Calculated properties

compound, space group, theory, result
S4TiTl4, P2_1/c, r²SCAN+rVV10, unit cell volume 1002 Å³; number of atoms in the cell 36; volume per atom 27.83 Å³
ordered Hf0.5Ti0.5O2, P-1, HSE06 hybrid DFT, unit cell volume 129.8 Å³; number of atoms in the cell 12
I2Lu, Fm-3m, PET-OMAD-S (machine-learned potential), unit cell volume (12 atoms) 400.3 Å³
Hg3SSe2, Cmc2_1, DFT (PBEsol), unit cell volume (24 atoms) 663.3 Å³
BNaPt3, P6/mmm, SevenNet-0 (machine-learned potential), cell volume (10 atoms) 152.0 Å³; volume per atom 15.20 Å³
Ag4SnTe5, I-4, r²SCAN+rVV10, conventional cell volume 634.6 Å³; number of formula units Z 2
TaNb2O5, P21/m, r2SCAN meta-GGA, volume of the conventional unit cell (Z = 6) 536.2 Å³
ordered Hf0.5Zr0.25Ti0.25O2, Cmm2, r2SCAN meta-GGA, conventional cell volume (24 atoms) 290.0 Å³; volume per atom 12.08 Å³
BeSiU, P6_3/mmc, r2SCAN meta-GGA, volume of the conventional unit cell (Z = 2) 105.4 Å³
CaPtSr, F-43m, DFT (PBE), unit cell volume 374.0 Å³; number of atoms in the cell 12
NTh3Tl, Pm-3m, r2SCAN meta-GGA, cell volume V 125.6 Å³; number of formula units Z 1; volume per atom 25.13 Å³
AsCo2Tm5, Amm2, DFT (PBE), unit cell volume (Z = 4) 707.2 Å³
AgMo6Ru, Pm-3, HSE06 hybrid DFT, unit cell volume (8 atoms) 122.8 Å³; volume per atom 15.35 Å³
TlRe2O2F6, C2/m, r2SCAN meta-GGA, unit cell volume 319.4 Å³; number of atoms in the cell 22
C15H17N3OS, P-1, r²SCAN+rVV10, unit cell volume (74 atoms) 680.1 Å³
SnTa2V, P4_2/mmc, r2SCAN meta-GGA, cell volume 142.0 Å³; number of formula units Z 2; volume per atom 17.75 Å³
tetragonal IrTi, -, r²SCAN+rVV10, unit-cell volume 29.49 Å³; number of atoms in the cell 2
CuGa2LiS2Se2, C2, HSE06 hybrid DFT, unit cell volume 335.2 Å³; number of formula units Z 2; volume per atom 20.95 Å³
AgSbTe2, R3m, DFT (PBE), "conventional cell volume (hexagonal axes, Z = 3) 442.2 Å³; volume per atom 36.85 Å³"
WNbRuCu, P2/m, r²SCAN+rVV10, unit cell volume 58.38 Å³; number of formula units Z 1; volume per atom 14.59 Å³
scheelite-type CaMoO4, I41/a, PBE+D3, unit cell volume 313.4 Å³; number of atoms in the cell 24
HfSiC2, R3m, DFT (PBE), conventional cell volume (hexagonal axes) 159.3 Å³; number of formula units Z 3
AlCd7, Fm-3m, r²SCAN+SOC, cell volume 677.3 Å³; number of atoms in the cell 32; volume per atom 21.16 Å³
Bi2CaHfO6, R3, r2SCAN meta-GGA, "unit cell volume (hexagonal axes, Z = 3) 446.9 Å³; volume per atom 14.90 Å³"